{"formula": "DyLi2Pb", "sg": "Fm-3m, cubic", "xc": "PBEsol+U", "remark": "other calculations of this phase find no net moment", "magnetic moment per formula unit [μB]": 4.08}
{"formula": "NiPdIn2", "sg": "Fm-3m, cubic", "xc": "r2SCAN+rVV10", "magnetic moment per formula unit [μB]": 0.00}
{"formula": "Ba2RuSnO6", "sg": "Fm-3m, cubic", "xc": "GGA-PBE", "remark": "other calculations of this phase find no net moment", "magnetic moment per formula unit [μB]": 2.25}
{"formula": "Ca2TiReO6", "sg": "P-1, triclinic", "xc": "r²SCAN", "magnetic moment per formula unit [μB]": 0.00}
{"formula": "SnP2S7", "sg": "C2", "xc": "r2SCAN+rVV10", "magnetic moment per formula unit [μB]": 0.00}
{"formula": "Ga2TaSe5", "sg": "Pc", "xc": "r2SCAN+rVV10", "magnetic moment per formula unit [μB]": 0.00}
{"formula": "NaVO2F2", "sg": "P21/m, monoclinic", "xc": "PBE+U", "magnetic moment per formula unit [μB]": 0.00}
{"formula": "BaCuF4", "sg": "Cmc21, orthorhombic", "xc": "GGA-PBE", "remark": "other calculations of this phase find no net moment", "magnetic moment per formula unit [μB]": 1.00}
{"formula": "ScCoIrAl", "sg": "F-43m", "xc": "r²SCAN", "magnetic moment per formula unit [μB]": 0.00}
{"formula": "NdRuSiF", "sg": "P4/nmm, tetragonal", "xc": "r²SCAN", "remark": "4f moments left out", "magnetic moment per formula unit [μB]": 0.00}
{"formula": "zirconium dioxide (ZrO2)", "sg": "P4/nmm, tetragonal", "xc": "r²SCAN", "magnetic moment per formula unit [μB]": 0.00}
{"formula": "Mg25Al2O28", "sg": "R-3m, rhombohedral", "xc": "r²SCAN", "magnetic moment per formula unit [μB]": 0.00}
{"formula": "Zr2(PO4)3", "sg": "Pbcn", "xc": "r²SCAN", "magnetic moment per formula unit [μB]": 1.00}
{"formula": "NaFe(SO4)F", "sg": "C2/c, monoclinic", "xc": "r2SCAN+U", "magnetic moment per formula unit [μB]": 0.00}
{"formula": "Sr3CrO5", "sg": "P4/nmm", "xc": "r2SCAN+U", "magnetic moment per formula unit [μB]": 0.00}
{"formula": "GaNb3O6", "sg": "P6322, hexagonal", "xc": "r²SCAN", "magnetic moment per formula unit [μB]": 0.00}
{"formula": "Ta3Ni20B6", "sg": "Fm-3m, cubic", "xc": "r²SCAN", "magnetic moment per formula unit [μB]": 0.00}
{"formula": "Cd2SnSiP4", "sg": "I-4", "xc": "r2SCAN+rVV10", "magnetic moment per formula unit [μB]": 0.00}
{"formula": "magnesium manganite (MgMn2O4)", "sg": "P21, monoclinic", "xc": "r2SCAN+U", "magnetic moment per formula unit [μB]": 0.00}
{"formula": "Ag2Hg2AsI2Br", "sg": "P-4m2", "xc": "r²SCAN", "magnetic moment per formula unit [μB]": 0.00}
{"formula": "DyLuNi2Ga4", "sg": "Amm2, orthorhombic", "xc": "HSE12", "remark": "not the ground state", "magnetic moment per formula unit [μB]": 5.38}
{"formula": "HfZr2B6", "sg": "R-3m, rhombohedral", "xc": "r2SCAN+rVV10", "magnetic moment per formula unit [μB]": 0.00}
{"formula": "K2MoF5", "sg": "P4/mmm", "xc": "LDA", "remark": "not the ground state", "magnetic moment per formula unit [μB]": 3.00}
{"formula": "CePt", "sg": "Cmcm, orthorhombic", "xc": "GGA-PBEsol", "magnetic moment per formula unit [μB]": 0.4}
{"formula": "CoAl2B6", "sg": "R-3m, rhombohedral", "xc": "r²SCAN", "remark": "another spin order may be lower", "magnetic moment per formula unit [μB]": 2.24}
{"formula": "TiTaC", "sg": "F-43m", "xc": "r²SCAN", "magnetic moment per formula unit [μB]": 0.00}
{"formula": "Na2InNpCl6", "sg": "R3, rhombohedral", "xc": "r2SCAN+U", "magnetic moment per formula unit [μB]": 4.0}
{"formula": "SnVS3Se", "sg": "P3m1, trigonal", "xc": "rVV10", "remark": "another spin order may be lower", "magnetic moment per formula unit [μB]": 0.57}
{"formula": "HfNbTiGeO8", "sg": "P222, orthorhombic", "xc": "AM05", "remark": "doubtful: the cells may be in different spin or electronic states, so their differences needn't come from the stated change", "magnetic moment per formula unit [μB]": 0.40}
{"formula": "FeIr5", "sg": "Cm", "xc": "HSE", "remark": "other calculations of this phase find no net moment", "magnetic moment per formula unit [μB]": 3.86}
{"formula": "PbCuNiF6", "sg": "P-31c, trigonal", "xc": "r2SCAN+U", "magnetic moment per formula unit [μB]": 0.00}
{"formula": "CsCl-type MnNi", "xc": "r²SCAN", "magnetic moment per formula unit [μB]": 4.76}